DFT results

LC-ωPBE run on zinc-blende Si0.5Ge0.5 finished: theoretical minimum direct energy gap = 7.895 eV
SCAN0 run on ordered W0.5Mo0.5S1.75Se0.25 (P3m1) finished: theoretical minimum direct energy gap = 2.643 eV
HISS+SOC run on ordered Cs0.5Rb0.5CaSb (P4mm), on the lattice of CsRbCa2Bi2 finished: theoretical minimum direct energy gap = 2.151 eV
SOGGA11 run on Hg3Zn3S4Se2 (P3m1), -1.5% uniaxial strain along [11-20] finished: theoretical minimum direct energy gap = 0.669 eV